Calculated properties

[r²SCAN] MnFe₂Ge₂ in Pmma, No. 51, (1 0 1) surface plane, top layer a half layer of Ge, then Ge and Fe: electron work function = 4.68 eV
[GGA-PBEsol] MnCo in Pmma, No. 51, (1 0 0) surface plane, 9.7 Å slab: electron work function = 5.38 eV